DFT results

r2SCAN+rVV10 gives tetragonal K2BaSnTe4 (I-42m) a density of 4.77 g/cm³, an energy above competing phases of 2 meV/atom and a cohesive energy of 3.35 eV/atom. When K2BaSnTe4 (cubic) is measured, the density is 4.745 g/cm³ (single crystal, calculated from X-ray cell). r2SCANh predicts that cubic KAcTe2 (Fm-3m) has a calculated least direct gap of 1.70 eV and a density of 6.29 g/cm³. r2SCAN meta-GGA predicts that hexagonal Ba3Rh(CN)3 (P63/m) (temperature: 300) has a share of the heat-carrying phonons' scattering that is by four-phonon collisions at 300 K by the Boltzmann equation in r2SCAN of 31 % and a free path beyond which half of the heat is carried at 300 K by the Boltzmann equation in r2SCAN of 31.6 nm. r2SCAN meta-GGA predicts that orthorhombic PdPb3 (Cmce) (no spin) has a calculated band gap of 0.00 eV. derived from perturbation theory for the dielectric response (r2SCAN) gives orthorhombic Zr2WO6F2 (Cmm2) a largest principal refractive index of 2.26 and a largest principal Born charge of Zr of 7.34 e. DFT (PBEsol) gives orthorhombic Ca2Si (Pnma) a bulk modulus of 38 GPa. DFT (PBEsol) gives BaLa2ZnO5 (I4/mcm) a static dielectric constant of 32.8. Measurements on it find a static permittivity of 20.3 (ceramic, microwave frequency). r2SCAN meta-GGA gives rhombohedral Sr3Sc3(BO3)5 (R3) an electronic permittivity by r2SCAN of 3.30. DFT-LDA gives CsCl-type CaHg an elastic constant C44 of 34.75 GPa, a Poisson's ratio (Hill average) of 0.280, a longitudinal speed of sound in a polycrystal of 3.211 km/s, a transverse speed of sound in a polycrystal of 1.776 km/s and an elastic Debye temperature of 202.7 K. r2SCAN meta-GGA predicts that cubic BaCaOsH6 (F-43m) has an electronic permittivity of 4.25, a lowest optical vibration at Γ of 112 cm⁻¹ and a highest vibration at Γ, with the longitudinal shift of 1897 cm⁻¹. r2SCAN meta-GGA gives Lu2Au (Pnma) a density of 12.51 g/cm³, an energy above competing phases of -86 meV/atom, a cohesive energy of 4.74 eV/atom and a states at Fermi level of 0.53 per eV per atom. PBE+D3 predicts that monoclinic LiAgF4 (P21/c) (remark: doubtful) has a hole mass (harmonic mean over directions) of 5.215 m_e. r2SCAN+U gives triclinic MnRhF6 (P-1) a largest atomic moment of 3.40 μB and a magnetisation of 0.00 T. LDA (VWN) predicts that cubic LaZn (Pm-3m) (-0.5% biaxial strain in the (110) plane) has a density of states within about 0.2 eV of the Fermi level of 1.004 states/eV per atom and a mean Fermi velocity of 4.461 10⁵ m/s. r2SCAN meta-GGA predicts that MgCuAs (P-62m) has a net magnetic moment of 0.00 μB/atom. DFT (PBE) gives L1₁-ordered PtCu (+1% biaxial strain in the (0001) plane) a volume of 14.1 Å³/atom. GFN1-xTB (tight binding) predicts that B3N2P (I-4m2) (+1% biaxial strain in the (100) plane) has a calculated band gap of 3.06 eV. r2SCAN meta-GGA predicts that orthorhombic Na2CaCdSb2 (Pmc21) has a density of 4.38 g/cm³, an energy above competing phases of -46 meV/atom and a cohesive energy of 2.49 eV/atom. r2SCAN meta-GGA gives a trigonal Ta2N(10-10) slab (P-3m1) (10.8 Å film) (remark: doubtful: it includes the strain energy of another functional's geometry) a surface energy of 3.19 J/m2. PBEsol with the coupling to phonons predicts that beta-brass (CuZn) (Pm-3m) has a Sommerfeld coefficient γ of 1.51 mJ/(mol K²). r2SCAN+rVV10 predicts that rhombohedral Cs2LiScI6 (R-3m) has a net magnetic moment of 0.00 μB/atom. PBEsol, at 300 K with vibrations gives hexagonal Zr3B5C (P-62m) a volume at 300 K with vibrations by PBEsol of 9.92 Å³ per atom. r2SCAN meta-GGA predicts that Ruddlesden-Popper Ba2SnO4 (I4/mmm) (at 4.5 GPa) has a hole mass (harmonic mean over directions) of 1.572 m_e. r2SCAN+U predicts that tetragonal KMoF6 (P42/mcm) has a formation energy of -2.85 eV/atom. Measurements on KMoF6 (phase not stated) find a formation enthalpy of -2075 kJ/mol.